{"formula": "Pd2Ni2Ti2HfAs4", "sg": "Pm", "xc": "HSE06 + spin-orbit coupling", "undoped conductivity over relaxation time (third, 300 K) [×10¹⁸ per Ω m s]": 7.6, "undoped conductivity over relaxation time (third, 600 K) [×10¹⁸ per Ω m s]": 8.3, "undoped conductivity over relaxation time (third, 900 K) [×10¹⁸ per Ω m s]": 9.6}